DFT results

Formula, Space group, Theory, Lowest ω_opt(Γ) (< 0 if imaginary) [cm^-1]
Zr3SeS5, R3, optB88-vdW, 63.48